{"formula": "ZrAuGa2", "sg": "P4/mmm, No. 123", "xc": "optB88-vdW", "cell volume V [Å³]": 72.08, "number of formula units Z": 1, "volume per atom [Å³]": 18.02}